Simulation summary

Au1 Ba1 In1 Sn2 (Imm2, orthorhombic) / r2SCAN / mean Bader charge (Ba) 1.29 e / mean Bader charge (Au) -1.08 e / mean Bader charge (In) 0.15 e / mean Bader charge (Sn) -0.18 e
InSnBr3 (R-3) / r²SCAN+rVV10 / mean Bader charge (In) 0.73 e / mean Bader charge (Sn) 1.17 e / mean Bader charge (Br) -0.63 e
Hf3Fe2Co (P4/mmm) / r2SCAN / mean Bader charge (Hf) 1.30 e / mean Bader charge (Fe) -1.31 e / mean Bader charge (Co) -1.28 e
Np4 O12 Sr1 (C2/m, monoclinic) / r²SCAN+U / mean Bader charge (Sr) 1.65 e / mean Bader charge (Np) 2.83 e / mean Bader charge (O) -1.08 e
CsC2AsH6Se2 (C2/c, monoclinic) / r2SCAN / mean Bader charge (Cs) 0.83 e / mean Bader charge (C) -0.40 e / mean Bader charge (As) 1.06 e / mean Bader charge (H) 0.06 e / mean Bader charge (Se) -0.73 e
Ba2 Ce1 Hg1 Se5 (Cmc21, orthorhombic) / r²SCAN+rVV10 / mean Bader charge (Ba) 1.46 e / mean Bader charge (Ce) 1.84 e / mean Bader charge (Hg) 0.32 e / mean Bader charge (Se) -1.01 e
Al1 Nb14 Ta1 (P4/mmm, tetragonal) / r2SCAN / mean Bader charge (Ta) -0.14 e / mean Bader charge (Nb) 0.03 e / mean Bader charge (Al) -0.34 e
Y5ZnTe4 (I4/m) / r²SCAN+rVV10 / mean Bader charge (Y) 1.64 e / mean Bader charge (Zn) -2.16 e / mean Bader charge (Te) -1.51 e
Ga4 Ir3 Rh1 Y2 (P-4m2, tetragonal) / r2SCAN / mean Bader charge (Y) 1.87 e / mean Bader charge (Rh) -0.81 e / mean Bader charge (Ir) -1.52 e / mean Bader charge (Ga) 0.41 e
As1 La3 Sn1 (Pnma, orthorhombic) / r²SCAN+rVV10 / mean Bader charge (La) 1.25 e / mean Bader charge (Sn) -1.92 e / mean Bader charge (As) -1.82 e
Ag1 Br4 Cl2 Cs2 Cu1 (I4/mmm, tetragonal) / r²SCAN+U+rVV10 / mean Bader charge (Cs) 0.86 e / mean Bader charge (Ag) 0.69 e / mean Bader charge (Cu) 0.75 e / mean Bader charge (Br) -0.48 e / mean Bader charge (Cl) -0.62 e
Au2 B3 Ir4 (Amm2, orthorhombic) / r2SCAN / mean Bader charge (Ir) -0.21 e / mean Bader charge (Au) -0.02 e / mean Bader charge (B) 0.29 e
Al1 Ga2 La2 (C2/m, monoclinic) / r2SCAN / mean Bader charge (La) 1.23 e / mean Bader charge (Ga) -1.45 e / mean Bader charge (Al) 0.45 e
Au2 La1 Sc3 (Pmc21, orthorhombic) / r2SCAN / mean Bader charge (La) 1.19 e / mean Bader charge (Sc) 1.45 e / mean Bader charge (Au) -2.78 e
Ge4 Ir3 La2 Mg1 (P-4m2, tetragonal) / r2SCAN / mean Bader charge (La) 1.59 e / mean Bader charge (Mg) 1.57 e / mean Bader charge (Ir) -1.33 e / mean Bader charge (Ge) -0.19 e
Y5RuRh2 (Pbam) / r2SCAN / mean Bader charge (Y) 1.45 e / mean Bader charge (Ru) -2.66 e / mean Bader charge (Rh) -2.29 e
C17H16N2 (I41, tetragonal) / r²SCAN+rVV10 / mean Bader charge (C) 0.09 e / mean Bader charge (H) 0.05 e / mean Bader charge (N) -1.17 e
Hf2 Ru1 Zr1 (P4/mmm, tetragonal) / r2SCAN / mean Bader charge (Hf) 0.79 e / mean Bader charge (Zr) 0.28 e / mean Bader charge (Ru) -1.79 e
Au12 In1 Mg3 (P4/mmm, tetragonal) / r2SCAN / mean Bader charge (Mg) 1.65 e / mean Bader charge (Au) -0.49 e / mean Bader charge (In) 0.89 e
skutterudite EuFe4P12 / r2SCAN / mean Bader charge (Eu) 1.45 e / mean Bader charge (Fe) 0.32 e / mean Bader charge (P) -0.23 e
Ge1 N1 Sn1 Y4 (Cmcm, orthorhombic) / r2SCAN / mean Bader charge (Y) 1.64 e / mean Bader charge (Sn) -2.26 e / mean Bader charge (Ge) -2.27 e / mean Bader charge (N) -2.02 e
Bi1 Cu1 La2 Se5 (Cmc21, orthorhombic) / r²SCAN+rVV10 / mean Bader charge (La) 1.83 e / mean Bader charge (Bi) 1.14 e / mean Bader charge (Cu) 0.35 e / mean Bader charge (Se) -1.03 e
Cs2 Se2 Sn1 Te1 (C2/m, monoclinic) / r²SCAN+rVV10 / mean Bader charge (Cs) 0.80 e / mean Bader charge (Sn) 1.13 e / mean Bader charge (Te) -0.86 e / mean Bader charge (Se) -0.93 e
P2 Ti2 W1 (P4/mbm, tetragonal) / r2SCAN / mean Bader charge (Ti) 1.39 e / mean Bader charge (W) 0.08 e / mean Bader charge (P) -1.43 e